DFT results

When Ba6Bi2ON (Fm-3m) is calculated with r2SCAN+rVV10, the energy above hull is 18 meV/atom, the cohesive energy is 4.02 eV/atom, the states at Fermi level is 0.34 per eV per atom, the unenhanced Sommerfeld coefficient is 8.1 mJ/(mol K²), the density is 6.49 g/cm³ and the formation energy with spin-orbit coupling is -1.401 eV/atom.
We ran r2SCAN on Ti<sub>3</sub>VGa<sub>2</sub>C<sub>2</sub> (P3m1) and found that its energy above hull is 6 meV/atom, its cohesive energy is 5.73 eV/atom, its states at Fermi level is 0.43 per eV per atom, its unenhanced Sommerfeld coefficient is 8.16 mJ/(mol K²) and its density is 5.67 g/cm³.
We ran PBEsol+DMFT on Nb6PtAl (Pm-3) and found that its electronic heat capacity coefficient γ is 40.960 mJ/(mol K²).
When SrMg<sub>5</sub>In<sub>6</sub> (Cmmm) is calculated with r2SCAN, the energy above hull is 69 meV/atom, the cohesive energy is 2.26 eV/atom, the states at Fermi level is 0.42 per eV per atom, the unenhanced Sommerfeld coefficient is 11.8 mJ/(mol K²) and the density is 5.09 g/cm³.
When Y<sub>2</sub>CoNi<sub>4</sub>Si<sub>3</sub> (P-4m2) (on the lattice of Y2CoNi4Ge3) is calculated with PBEsol+DMFT, the electronic heat capacity coefficient γ is 52.53 mJ/(mol K²).
When Y3Pd3Ga8 (Immm) is calculated with r2SCAN, the energy above hull is 0.0 meV/atom, the cohesive energy is 4.16 eV/atom, the states at Fermi level is 0.37 per eV per atom, the unenhanced Sommerfeld coefficient is 12.2 mJ/(mol K²) and the density is 7.53 g/cm³.
When Pd2AlSn3 (Pn-3m) is calculated with PBEsol, the mean linear thermal expansion coefficient at 300 K is 13.41 10⁻⁶/K, the mean Grüneisen parameter at 300 K is 2.050, the heat capacity at constant pressure at 300 K is 149.34 J/(mol K) and the entropy at 298.15 K is 235.56 J/(mol K).
We ran r2SCAN on MoAs<sub>2</sub> (C2/m) (at 10 GPa) and found that its lowest optical phonon at the zone centre (negative if imaginary) is 152.9 cm⁻¹, its mean linear thermal expansion coefficient at 300 K is 5.988 10⁻⁶/K, its mean Grüneisen parameter at 300 K is 1.464, its heat capacity at constant pressure at 300 K is 69.54 J/(mol K) and its entropy at 298.15 K is 81.69 J/(mol K).
When TaRh<sub>2</sub>Pt (P4/mmm) is calculated with r2SCAN, the energy above hull is 0.0 meV/atom, the cohesive energy is 6.85 eV/atom, the states at Fermi level is 0.68 per eV per atom, the unenhanced Sommerfeld coefficient is 6.40 mJ/(mol K²), the density is 16.35 g/cm³ and the formation energy with spin-orbit coupling is -0.722 eV/atom.
We ran r2SCAN on Ca2Mg3Ga2 (C2/m) and found that its energy above hull is 37 meV/atom, its cohesive energy is 2.44 eV/atom, its states at Fermi level is 0.51 per eV per atom, its unenhanced Sommerfeld coefficient is 8.47 mJ/(mol K²) and its density is 2.84 g/cm³.
We ran r2SCAN+U on Sr<sub>2</sub>FeAl<sub>3</sub>O<sub>8</sub> (P2<sub>1</sub>) and found that its vibrational entropy (50 K) is 20 J/(mol K), its vibrational entropy (100 K) is 71 J/(mol K), its vibrational entropy (200 K) is 178 J/(mol K), its vibrational entropy (298 K) is 267 J/(mol K), its vibrational entropy (600 K) is 468 J/(mol K) and its vibrational entropy (1000 K) is 636 J/(mol K).
We ran r2SCAN on ReTc<sub>2</sub>N (P-6m2) and found that its energy above hull is 0.0 meV/atom, its cohesive energy is 6.44 eV/atom, its states at Fermi level is 0.44 per eV per atom, its unenhanced Sommerfeld coefficient is 4.16 mJ/(mol K²), its density is 13.7 g/cm³ and its formation energy with spin-orbit coupling is -0.216 eV/atom.
When Y<sub>3</sub>Ni<sub>2</sub>Ga<sub>7</sub> (Cmmm) is calculated with r2SCAN+DMFT at 600 K with a fixed double counting, the magnetic ions' share of the states at the poorer edge of the gap by DMFT, taken as 0 if there is no gap or a wide band sets it is 0.00 % and the electronic heat capacity coefficient by DMFT is 13 mJ/(mol K²).
We ran r2SCAN on ScCoPtAl (F-43m) and found that its energy above hull is 27 meV/atom, its cohesive energy is 5.41 eV/atom, its states at Fermi level is 0.28 per eV per atom, its unenhanced Sommerfeld coefficient is 2.64 mJ/(mol K²), its density is 9.09 g/cm³ and its formation energy with spin-orbit coupling is -0.895 eV/atom.
We ran r2SCAN on Sr<sub>2</sub>CaO<sub>3</sub> (P-3m1) and found that its entropy at 298.15 K is 148.32 J/(mol K).
We ran PBEsol+DMFT on Ta<sub>4</sub>Mo<sub>5</sub> (P-3m1) and found that its electronic heat capacity coefficient γ is 10.872 mJ/(mol K²).
We ran r2SCAN on Ba<sub>4</sub>Ag<sub>3</sub>Au (Pm) and found that its energy above hull is 0.0 meV/atom, its cohesive energy is 2.92 eV/atom, its states at Fermi level is 0.64 per eV per atom, its unenhanced Sommerfeld coefficient is 12.16 mJ/(mol K²), its density is 6.27 g/cm³ and its formation energy with spin-orbit coupling is -0.397 eV/atom.
We ran PBEsol+DMFT on Ti<sub>4</sub>Mn<sub>3</sub>Pd (P4/mmm) (-0.8% uniaxial strain along [110]) and found that its electronic heat capacity coefficient γ is 27.936 mJ/(mol K²).
When amorphous Al<sub>2</sub>O<sub>3</sub>–HfO<sub>2</sub>–Ta<sub>2</sub>O<sub>5</sub> (29.4 mol% Al<sub>2</sub>O<sub>3</sub>, 52.9 mol% HfO<sub>2</sub>, 17.6 mol% Ta<sub>2</sub>O<sub>5</sub>) is calculated with r2SCAN+rVV10 (remark: a learned potential made the glass), the vibrational entropy at 300 K is 2.12 k_B per atom and the zero-point energy is 77.2 meV/atom.
When Ca<sub>2</sub>Pt<sub>2</sub>In<sub>3</sub>Sn (Cm) is calculated with r2SCAN, the energy above hull is 0.0 meV/atom, the cohesive energy is 4.07 eV/atom, the states at Fermi level is 0.33 per eV per atom, the unenhanced Sommerfeld coefficient is 6.24 mJ/(mol K²), the density is 8.56 g/cm³ and the formation energy with spin-orbit coupling is -0.812 eV/atom.
We ran r2SCAN on Sc<sub>6</sub>MgZr<sub>3</sub> (P2<sub>1</sub>/m) and found that its energy above hull is 46 meV/atom, its cohesive energy is 4.27 eV/atom, its states at Fermi level is 1.01 per eV per atom, its unenhanced Sommerfeld coefficient is 23.7 mJ/(mol K²) and its density is 3.92 g/cm³.
When Y<sub>8</sub>NSe<sub>3</sub>S<sub>3</sub> (R-3m) is calculated with r2SCAN, the energy above hull is 49 meV/atom, the cohesive energy is 5.55 eV/atom, the states at Fermi level is 0.31 per eV per atom, the unenhanced Sommerfeld coefficient is 10.8 mJ/(mol K²) and the density is 5.10 g/cm³.
We ran PBEsol+DMFT on Zr3Mo3N4 (R32) and found that its electronic heat capacity coefficient γ is 13.44 mJ/(mol K²).
We ran r2SCAN on LaPd<sub>5</sub>Ag<sub>2</sub> (I4/mmm) and found that its energy above hull is 19 meV/atom, its cohesive energy is 4.21 eV/atom, its states at Fermi level is 0.23 per eV per atom, its unenhanced Sommerfeld coefficient is 4.40 mJ/(mol K²) and its density is 10.63 g/cm³.
We ran r2SCAN on type-I clathrate Si (Pm-3n) and found that its vibrational entropy (50 K) is 0.8 J/(mol K), its vibrational entropy (100 K) is 3.9 J/(mol K), its vibrational entropy (200 K) is 12.0 J/(mol K), its vibrational entropy (298 K) is 19.2 J/(mol K), its vibrational entropy (600 K) is 34.6 J/(mol K) and its vibrational entropy (1000 K) is 46.9 J/(mol K). In experiments on Si (Fd-3m), the standard entropy is 18.83 J/(mol K) (298.15 K).
We ran r2SCAN on CoPdPt<sub>2</sub> (P4/mmm) and found that its energy above hull is 0.0 meV/atom, its cohesive energy is 5.18 eV/atom, its states at Fermi level is 0.81 per eV per atom, its unenhanced Sommerfeld coefficient is 7.60 mJ/(mol K²), its density is 16.23 g/cm³ and its formation energy with spin-orbit coupling is -0.123 eV/atom.
We ran PBEsol+DMFT on ordered FeAl<sub>0.75</sub>Ga<sub>0.25</sub>Ge (I4mm) and found that its electronic heat capacity coefficient γ is 5.211 mJ/(mol K²).
When HfTiBS (P6<sub>3</sub>mc) is calculated with PBEsol+DMFT, the electronic heat capacity coefficient γ is 4.560 mJ/(mol K²).
When ordered TiW<sub>0.5</sub>Mo<sub>0.5</sub>SSe<sub>3</sub> (Pmm2) (+1% biaxial strain in the (010) plane) is calculated with PBEsol+DMFT, the electronic heat capacity coefficient γ is 8.850 mJ/(mol K²).
We ran r2SCAN on ordered Sr<sub>0.25</sub>Ca<sub>0.75</sub>F<sub>2</sub> (Pm-3m) and found that its isochoric heat capacity (50 K) is 8.4 J/(mol K), its isochoric heat capacity (100 K) is 31.5 J/(mol K), its isochoric heat capacity (200 K) is 57.3 J/(mol K), its isochoric heat capacity (298 K) is 66.0 J/(mol K), its isochoric heat capacity (600 K) is 72.6 J/(mol K) and its isochoric heat capacity (1000 K) is 74.1 J/(mol K).
We ran r2SCAN+rVV10 on Gd2SnI2 (P-3m1) and found that its vibrational entropy (50 K) is 44.5 J/(mol K), its vibrational entropy (100 K) is 107.5 J/(mol K), its vibrational entropy (200 K) is 187.0 J/(mol K), its vibrational entropy (298 K) is 235.0 J/(mol K), its vibrational entropy (600 K) is 321.5 J/(mol K) and its vibrational entropy (1000 K) is 385.0 J/(mol K).
When Fe<sub>6</sub>RhPd<sub>5</sub> (Immm) is calculated with r2SCAN, the energy above hull is 37 meV/atom, the cohesive energy is 4.61 eV/atom, the states at Fermi level is 0.70 per eV per atom, the unenhanced Sommerfeld coefficient is 19.7 mJ/(mol K²) and the density is 9.84 g/cm³.